Simulation summary

formula	symmetry	case	method	volume [Å³ per atom]
CdPbS2	P4/mmm	external pressure of 3 GPa	PBE	22.8